Simulation summary

Cu3Au-type MnNi3 by GGA-PBEsol => total magnetic moment 4.53 μB per formula unit
B20 MnSi (#198) by GGA-PBEsol => total magnetic moment 0.97 μB per formula unit
Sr2LaFe3O9 (#164) by r2SCAN+U (remark: the magnetic order is undecided) => total magnetic moment 0.00 μB per formula unit
WCr4Pt (F-43m) by r²SCAN => total magnetic moment 0.00 μB per formula unit
Ta7C3 (#147) by r²SCAN => total magnetic moment 0.00 μB per formula unit
CaMgNiSn (#216) by GGA-PBE => total magnetic moment 0.00 μB per formula unit
W2Mo5 (#166) by r²SCAN => total magnetic moment 0.00 μB per formula unit
Er2MgCdGa6 (#44) by r²SCAN (remark: 4f moments left out) => total magnetic moment 0.00 μB per formula unit